Computed values

a TiSi (001)/ZnTe (110) junction was studied in r²SCAN+rVV10, where its minimum distance across the interface d_min equals 2.43 Å and its interface dipole equals -0.420 eV. a BiPO4 (10-10)/Ca3PN (110) junction was studied in r²SCAN+rVV10, where its minimum distance across the interface d_min equals 2.19 Å. a HgCdTe2 (001) [zincblende (100)]/cubic GaN (100) junction was studied in r²SCAN+rVV10, where its minimum distance across the interface d_min equals 2.05 Å. Within r²SCAN+rVV10, Fm-3m TiC(100) on Pnma Sb2S3(100) is found to have a minimum distance across the interface d_min of 1.75 Å and an interface dipole of 0.0230 eV. Within r²SCAN+rVV10, a V2AlC (0001)/BaGeO3 (001) junction is found to have a minimum distance across the interface d_min of 1.90 Å and an interface dipole of 2.69 eV. an Al (111)/TiO2 (100) (P42/mnm) junction was studied in r²SCAN+rVV10, where its minimum distance across the interface d_min equals 1.80 Å and its interface dipole equals -1.37 eV. a NbAs2 (10-1)/Y2SiO5 (20-1) junction was studied in r²SCAN+rVV10, where its minimum distance across the interface d_min equals 2.29 Å and its interface dipole equals 0.654 eV. an Au (111)/MgGeN2 (100) junction was studied in r²SCAN+rVV10, where its minimum distance across the interface d_min equals 2.16 Å and its interface dipole equals 0.754 eV. Within r²SCAN+rVV10, P63/mmc NbSe2(0001) on Pmn21 Cu2CdSiS4(110) is found to have a minimum distance across the interface d_min of 2.72 Å and an interface dipole of 0.696 eV. Fm-3m Rh(110) on F-43m InSb(110) was studied in r²SCAN+rVV10, where its minimum distance across the interface d_min equals 2.62 Å and its interface dipole equals 0.20 eV. a ZrSi2 (010)/monoclinic Al2O3 (100) junction was studied in r²SCAN+rVV10, where its minimum distance across the interface d_min equals 2.41 Å and its interface dipole equals 0.448 eV. a ZnIn2Te4 (100)/AlSb (100) junction was studied in r²SCAN+rVV10, where its minimum distance across the interface d_min equals 2.63 Å. Within r²SCAN+rVV10, a TaNi2 (001)/CaMg2N2 (0001) junction is found to have a minimum distance across the interface d_min of 2.03 Å and an interface dipole of 2.98 eV. Within r²SCAN+rVV10, a Cu6Sn5 (100)/SiO2 (100) (I-42d) junction is found to have a minimum distance across the interface d_min of 2.00 Å. Within r²SCAN+rVV10, Fm-3m Al(111) on I-42m Zr3GeO8(101) is found to have a minimum distance across the interface d_min of 1.84 Å and an interface dipole of 1.61 eV. Within r²SCAN+rVV10, a Sb2Te (0001)/Nb2O5 (100) junction is found to have a minimum distance across the interface d_min of 3.03 Å and an interface dipole of -0.76 eV.